Calculated properties

formula  symmetry  theory  calculated minimum direct band gap [eV]  calculated band-gap energy (incl. SOC) [eV]  calculated Eg^dir (with SOC) [eV]
ZnTeO3  P21/c, No. 14  HSE  3.75  3.72  3.72